DFT results

We ran LDA on Ti2Au (I4/mmm) and found that its cell volume (6 atoms) is 96.83 Å³.
We ran r²SCAN on Sc<sub>3</sub>FeC<sub>4</sub> (Immm) and found that its cell volume is 179.4 Å³ and its number of atoms in the cell is 16.
We ran PBE+D3(BJ) on antifluorite Li<sub>2</sub>Se and found that its cell volume is 201.0 Å³ and its number of formula units Z is 4.
We ran r2SCAN+rVV10 on C16H10 (P21/c) and found that its cell volume (52 atoms) is 532.0 Å³.
We ran PET-OMat-S (machine-learned potential) on Ba<sub>2</sub>ZnGa (P4/mmm) and found that its cell volume (4 atoms) is 140.0 Å³ and its volume per atom is 34.99 Å³.
We ran r²SCAN on NaSn<sub>2</sub>P<sub>2</sub> (R-3m) and found that its cell volume (hexagonal axes) is 360.9 Å³ and its number of atoms in the cell is 15.
We ran r²SCAN on Ga<sub>4</sub>Al<sub>2</sub>PSb<sub>5</sub> (P3m1) and found that its cell volume (Z = 1) is 329.4 Å³.
When ScZnSn<sub>2</sub> (P4/mmm) is calculated with r²SCAN, the cell volume (Z = 1) is 84.80 Å³.
When Ca2PtBi3 (R32) is calculated with HSE, the cell volume (hexagonal axes, Z = 6) is 1051 Å³ and the volume per atom is 29.20 Å³.
We ran MACE-MPA-0+D3(BJ) (machine-learned potential) on BiF<sub>3</sub> (Cmcm) and found that its cell volume (16 atoms) is 219.5 Å³ and its volume per atom is 13.72 Å³.
We ran LAK on TiTaNbN<sub>3</sub> (P3m1) and found that its cell volume is 64.31 Å³ and its number of atoms in the cell is 6.
When Ta<sub>3</sub>SBr<sub>4</sub>Cl<sub>3</sub> (P3m1) is calculated with r2SCAN+rVV10, the cell volume is 261.7 Å³ and the number of atoms in the cell is 11.